SrCaSn2O6 (Pmn2_1, No. 31) / r2SCAN / hole mass (harmonic mean over directions): 2.491 m_e
Cs2ThBr6 (Fm-3m, No. 225) / HSE06 (remark: doubtful) / hole mass (harmonic mean over directions): 1.738 m_e